Calculated properties

According to HSE06, Al3In5N4Sb4 (R3m, no. 160) has a unit cell volume (hexagonal axes) of 997.6 Å³ and a number of formula units Z of 3.

At the mBEEF level, MoLiCs2F6 (Fm-3m, no. 225) shows a volume of the conventional unit cell (40 atoms) of 668.5 Å³ and a volume per atom of 16.71 Å³.

According to r²SCAN, MoSi7C8 (R3m, no. 160) has a unit-cell volume (hexagonal axes, 48 atoms) of 511.2 Å³.

According to PET-OMat-S (machine-learned potential), Ni5Pt2Co2 (C2/m, no. 12) has a unit cell volume of 215.6 Å³ and a number of formula units Z of 2.

According to PBEsol, PdPtFeMn (Pmmm, no. 47) has a conventional cell volume (4 atoms) of 54.02 Å³ and a volume per atom of 13.51 Å³.

According to r²SCAN, β-FeSO4 has a volume of the conventional unit cell (Z = 4) of 283.2 Å³.

At the r²SCAN level, CoBe2Al4 (Cmcm) shows a volume of the unit cell (28 atoms) of 369.9 Å³.

At the PBE+U level, Cu3LiNa2Cl6 (P31m, no. 157) shows a cell volume of 278.3 Å³, a number of formula units Z of 1 and a volume per atom of 23.19 Å³.

At the rev-vdW-DF2 level, Na2SO3 (P-3, no. 147) shows a cell volume V (12 atoms) of 158.5 Å³.

According to r2SCAN+D3(BJ)-ATM, Ra2AsI (R-3m, no. 166) has a volume of the conventional unit cell (hexagonal axes, 12 atoms) of 545.0 Å³ and a volume per atom of 45.42 Å³.

At the HSE06+D3 level, GeS2 (Ibam, no. 72) shows a cell volume of 296.6 Å³ and a number of formula units Z of 4.

At the HSE06 level, TaLaBa2O6 (I4/m, no. 87) shows a cell volume V of 321.8 Å³, a number of atoms in the cell of 20 and a volume per atom of 16.09 Å³.

According to r2SCAN+D3(BJ)-ATM, TiSi3O8 (Cmmm) has a volume of the conventional unit cell (Z = 2) of 201.3 Å³.

According to EAM (force field), Mo (Im-3m, no. 229) has a unit cell volume (2 atoms) of 31.26 Å³.

According to PBEsol, ZnIn2Hf (I-4m2, no. 119) has a cell volume (8 atoms) of 159.2 Å³.

At the PBE+D3(BJ) level, W2NbTaSSe7 (Pm, no. 6) shows a volume of the unit cell (12 atoms) of 242.8 Å³.

According to r2SCAN+rVV10, PbGe2Si2 (R3m, no. 160) has a unit cell volume (hexagonal axes, Z = 6) of 737.5 Å³ and a volume per atom of 24.58 Å³.

At the MACE-MPA-0 (machine-learned potential) level, L12 ScPt3 (Pm-3m) shows a unit cell volume of 65.00 Å³ and a number of formula units Z of 1.

According to PET-MAD-S 1.6 (machine-learned potential), Hg3Mg5S7Se (P3m1) has a volume of the conventional unit cell (16 atoms) of 391.0 Å³.

According to PET-OMAD-S (machine-learned potential), GaIn5As2P4 (C2, no. 5) has a unit cell volume of 608.3 Å³ and a number of formula units Z of 2.

At the r2SCAN0 level, alpha-MoSi2 shows a unit cell volume (Z = 2) of 78.60 Å³.

According to PBEsol, W5Ti3O16 (P1, no. 1) has a unit cell volume of 238.7 Å³ and a number of formula units Z of 1.

At the LAK level, In (Pm-3m, no. 221) shows a volume of the unit cell of 31.97 Å³ and a number of atoms in the cell of 1.

At the MEAM (force field) level, Al7Ni5Co2 (P2/m, no. 10) shows a unit cell volume (14 atoms) of 166.9 Å³.